DFT results

Calculations on hcp Mg (space group P63/mmc) with PBEsol yield a conventional cell volume of 45.06 Å³ and a number of atoms in the cell of 2.
Calculations on Pb2CrSbO6 (space group C2/m) with r2SCAN yield a cell volume V of 250.2 Å³, a number of formula units Z of 2 and a volume per atom of 12.51 Å³.
With MACE-MPA-0 (machine-learned potential), we obtain for In2BiSbS6 (space group Pmn21) a conventional cell volume of 512.3 Å³ and a number of atoms in the cell of 20.
Calculations on NiRh3Si4 (space group R3) with r2SCAN yield a cell volume (hexagonal axes, Z = 3) of 299.3 Å³.
With r2SCAN+D3(BJ), we obtain for BSe (space group R-3m) a unit-cell volume (hexagonal axes) of 194.0 Å³ and a number of atoms in the cell of 12.
With r2SCAN+U, we obtain for Np2CmO6 (space group C2) a volume of the conventional unit cell (36 atoms) of 484.6 Å³.
Calculations on MoRu (space group Cmmm) with r2SCAN yield a volume of the unit cell (8 atoms) of 117.0 Å³.
With PBE+U, we obtain for cubic perovskite BaTiO3 a unit cell volume of 66.09 Å³ and a number of atoms in the cell of 5.